Simulation summary

When ScGeSe3 (space group Cmc21) is calculated with r2SCAN+rVV10, the volume of the conventional unit cell (20 atoms) is 478.8 Å³.

When Cr7Te8 (space group C2/m, monoclinic) is calculated with PBEsol, the unit cell volume (30 atoms) is 659.7 Å³ and the volume per atom is 21.99 Å³.

When Cr3CoAs4 (space group P2/m, monoclinic) is calculated with PBEsol, the cell volume is 118.2 Å³ and the number of formula units Z is 1.

We ran r2SCAN+rVV10 on Bi2Sb2Te3Se3 (space group R3m, rhombohedral) and found that its volume of the conventional unit cell (hexagonal axes) is 930.0 Å³, its number of formula units Z is 3 and its volume per atom is 31.00 Å³.

When NaSbTe2 (space group C2/m, monoclinic) is calculated with r²SCAN, the conventional cell volume is 253.6 Å³ and the number of formula units Z is 2.

When indium digermanate (In2Ge2O7) (space group P21/c, monoclinic) is calculated with HSE06, the unit cell volume is 282.8 Å³ and the number of atoms in the cell is 22.

When Mo15S19 (space group P63/m, hexagonal) is calculated with r²SCAN, the cell volume (68 atoms) is 1416 Å³.

We ran HSE06 on LiAuC2 (space group P-6m2, hexagonal) and found that its unit-cell volume (4 atoms) is 66.61 Å³.

We ran r2SCAN+D4 on CdClF (space group Pnma, orthorhombic) and found that its unit cell volume is 222.2 Å³, its number of atoms in the cell is 12 and its volume per atom is 18.52 Å³.

We ran PBE+D3 on indium monoantimonide (InSb) and found that its unit cell volume (8 atoms) is 287.9 Å³.

When cubic CsGeI3 (space group Pm-3m) is calculated with PBE, the volume of the conventional unit cell (Z = 1) is 217.9 Å³.

We ran r²SCAN on platinum digermanide (PtGe2) (space group Pnnm, orthorhombic) and found that its cell volume (Z = 2) is 106.2 Å³.

When Zr4RuRh3 (space group P4/mmm) is calculated with r²SCAN, the unit-cell volume (Z = 1) is 140.5 Å³.

We ran PBEsol on Eu2O2S (space group P-3m1, trigonal) and found that its cell volume V (5 atoms) is 84.92 Å³.

We ran r²SCAN on Y2Hf3N6 (space group C2/m, monoclinic) and found that its unit cell volume is 303.4 Å³ and its number of formula units Z is 2.

We ran r2SCAN+rVV10 on Si2O3S (space group C2/m, monoclinic) and found that its conventional cell volume is 1845 Å³ and its number of atoms in the cell is 72.